[DFT (LDA)] PtOSe in P3m1: unit cell volume = 42.80 Å³, number of atoms in the cell = 3, volume per atom = 14.27 Å³
[rev-vdW-DF2] α-germanium(II) selenide in Pnma, No. 62: volume of the conventional unit cell (8 atoms) = 188.8 Å³
[DFT-r2SCAN] Ca₂Tl₃InN in R3m, No. 160: unit cell volume (hexagonal axes, 21 atoms) = 525.6 Å³
[GFN1-xTB (tight binding)] cubic titanium disulphide: unit cell volume = 900.9 Å³, number of formula units Z = 16, volume per atom = 18.77 Å³
[DFT-PBEsol] TiSi₃C₄ in P3m1, No. 156: volume of the conventional unit cell = 87.56 Å³, number of atoms in the cell = 8
[DFT-r2SCAN] Li₂La₂Ge₃ in Cmcm, No. 63: cell volume = 609.0 Å³, number of atoms in the cell = 28, volume per atom = 21.75 Å³
[DFT-HSE06] Ti₄C₅ in I4/m, No. 87: volume of the unit cell = 198.4 Å³, number of formula units Z = 2
[MACE-MPA-0 (machine-learned potential)] Ni₃Au₂In₂ in R3̄m, No. 166: cell volume V (hexagonal axes, Z = 3) = 341.3 Å³
[revPBE] magnesium silicon nitride (MgSiN₂) in R3̄m, No. 166: conventional cell volume (hexagonal axes) = 104.4 Å³, number of formula units Z = 3, volume per atom = 8.701 Å³
[DFT-r2SCAN] RuAl₅ in I4/mcm, No. 140: cell volume V (Z = 4) = 396.6 Å³, volume per atom = 16.52 Å³
[SevenNet-0+D3(BJ) (machine-learned potential)] In₄Ga₂P₅As in P3m1, No. 156: unit cell volume = 289.5 Å³, number of formula units Z = 1
[DFT-PBE] AsSbSeTe₂ in Imm2, No. 44: unit cell volume (20 atoms) = 561.7 Å³
[DFT-r2SCAN] ErIrB₄ in Pbam, No. 55: unit cell volume = 241.9 Å³, number of atoms in the cell = 24
[DFT-PBEsol] tellurium-I: volume of the unit cell = 95.12 Å³, number of atoms in the cell = 3, volume per atom = 31.71 Å³
[DFT-HSE06] MgLa₂Zn in P4/mmm, No. 123: unit cell volume (4 atoms) = 117.0 Å³, volume per atom = 29.26 Å³
[r2SCAN+rVV10] Ta₃MoS₈ in Pm, No. 6: volume of the unit cell = 1400 Å³, number of atoms in the cell = 72, volume per atom = 19.45 Å³
[HSE06+D3] Ba₄Ru₃O₁₀ in Cmce, No. 64: volume of the conventional unit cell = 964.9 Å³, number of atoms in the cell = 68
[r2SCAN+rVV10] SrGaGe in P6₃/mmc, No. 194: cell volume = 294.2 Å³, number of atoms in the cell = 12
[DFT-r2SCAN] Ba₉Zr₈SnO₂₇ in P3̄1m, No. 162: unit cell volume (Z = 1) = 665.5 Å³
[DFT-r2SCAN] Y₂Ag₂Cd₃ in C2/m, No. 12: volume of the unit cell (Z = 2) = 317.1 Å³
[DFT-r2SCAN] CrFeRuSi in F4̄3m, No. 216: cell volume (16 atoms) = 189.0 Å³
[PBEsol+D3(BJ)] LaMgZn₂Al₂ in P3̄m1, No. 164: cell volume V = 114.7 Å³, number of formula units Z = 1, volume per atom = 19.11 Å³
[DFT (LDA)] VMnIrAu in Pmmm (remark: doubtful): cell volume V = 53.94 Å³, number of formula units Z = 1
[r2SCAN+rVV10] Co₄BC in Fdd2, No. 43: unit-cell volume = 430.7 Å³, number of formula units Z = 8
[DFT-PBEsol] IrNi in R3̄m, No. 166: unit cell volume (hexagonal axes, Z = 3) = 74.70 Å³, volume per atom = 12.45 Å³
[mBEEF] In₂Al₂P₃As in P4̄m2, No. 115: unit cell volume (8 atoms) = 188.2 Å³
[HISS] BaSrZn₄ in Immm, No. 71: unit cell volume = 330.6 Å³, number of formula units Z = 2, volume per atom = 27.55 Å³
[DFT-PBEsol] elemental iron (Fe) in Fm3̄m, No. 225 (remark: doubtful): volume of the unit cell (4 atoms) = 39.40 Å³
[PET-MAD-S 1.6 (machine-learned potential)] yttrium oxyselenide (Y₂O₂Se) in P3̄m1, No. 164: cell volume (5 atoms) = 86.68 Å³, volume per atom = 17.34 Å³
[DFT-r2SCAN] HfAu₄Zn in Cmmm, No. 65: cell volume V = 209.5 Å³, number of atoms in the cell = 12
[MEAM (force field)] L12 Ni₃Co in Pm3̄m, No. 221: cell volume (4 atoms) = 43.95 Å³
[DFT-r2SCAN] UPt₂Ga in Pnma, No. 62: conventional cell volume = 299.7 Å³, number of atoms in the cell = 16, volume per atom = 18.73 Å³